{"compound": "RbCdCl3", "space_group": "Pnma", "system": "Y substitutional on Cd (YCd)", "method": "r2SCAN+rVV10 with HSE06 band edges", "emission FWHM at 300 K for hole capture in charge state 0 [eV]": 0.63}
{"compound": "Sc6MoO12", "space_group": "R-3", "system": "Mo antisite on the Sc site (MoSc)", "method": "r2SCAN with HSE06 band edges", "remark": "further charges may be stable", "emission FWHM at 300 K for hole capture in charge state +2 [eV]": 0.67}
{"compound": "Mg2GeSiN4", "space_group": "Pmn21", "system": "Al substitutional on Si (AlSi)", "method": "r2SCAN with HSE06 band edges", "remark": "further charges may be stable", "full width at half maximum of the emission band at 300 K for electron capture at charge 0 [eV]": 0.51}
{"compound": "wurtzite GaN", "space_group": "P63mc", "system": "N antisite on the Ga site (NGa)", "method": "r2SCAN with HSE06 band edges", "emission FWHM at 300 K for hole capture in charge state 0 [eV]": 0.45}